PBEsol predicts that Ti3Pt (Cmcm) (on the lattice of Hf3Pt) has a near-Fermi-level density of states (DOS, window half-width ≈ 0.2 eV) of 1.585 states/eV per atom, an isotropic shear modulus μ (Hill approximation) of 24.48 GPa, an isotropic Young's modulus in the Voigt–Reuss–Hill (VRH) scheme of 62.52 GPa, a VRH Poisson's ratio of 0.277, a polycrystalline longitudinal elastic wave velocity v_l of 3.363 km s⁻¹ and an aggregate shear-wave velocity V_S of 1.868 km s⁻¹.
LDA predicts that Zr₂S₂SeTe (No. 8) has a near-Fermi-level density of states (DOS, window half-width ≈ 0.2 eV) of 0.122 states/eV per atom.
HSE06 gives Ni₂Se (No. 63) (+1% uniaxial strain along [001]) a near-Fermi-level density of states (DOS, window half-width ≈ 0.2 eV) of 0.513 states/eV per atom.
HSE06 predicts that Cu₂Zn₂SSe₃ (No. 65) has a near-Fermi-level density of states (DOS, window half-width ≈ 0.2 eV) of 0.231 states/eV per atom.
r2SCAN+rVV10 gives LaNiAgGa (R3m) (on the lattice of LaNiCuGa) a near-Fermi-level density of states (DOS, window half-width ≈ 0.2 eV) of 0.660 states/eV per atom and an average Fermi velocity of 4.018 10⁵ m/s.
MS-PBEl gives NbVN₂ (No. 156) (on the lattice of NbAlN2) a near-Fermi-level density of states (DOS, window half-width ≈ 0.2 eV) of 0.589 states/eV per atom and an average Fermi velocity of 2.874 10⁵ m/s.
PBEsol gives ScCo₃B₂ (No. 191) (+2.25% shear strain between [11-20] and [0001]) a near-Fermi-level density of states (DOS, window half-width ≈ 0.2 eV) of 0.521 states/eV per atom, an E_strain of 2.537 meV per atom and a shear stress τ of 3.610 GPa.
LDA gives the (112̄0) surface of Zr₄AsN₂S (No. 187) (5.1 Å film) a near-Fermi-level density of states (DOS, window half-width ≈ 0.2 eV) of 0.403 states/eV per atom.
PBEsol predicts that Sr₂HfNbSe₆ (No. 123) has a near-Fermi-level density of states (DOS, window half-width ≈ 0.2 eV) of 0.282 states/eV per atom.
SCAN+rVV10 predicts that HfTa₄C₄P (No. 139) has a near-Fermi-level density of states (DOS, window half-width ≈ 0.2 eV) of 0.326 states/eV per atom.
PBEsol predicts that WNiCoCu (F-43m) (remark: doubtful) has a near-Fermi-level density of states (DOS, window half-width ≈ 0.2 eV) of 0.987 states/eV per atom and a maximum local spin moment of 0.655 Bohr magnetons.
mBEEF gives In4Sb3Se (Pmm2) a near-Fermi-level density of states (DOS, window half-width ≈ 0.2 eV) of 0.429 states/eV per atom.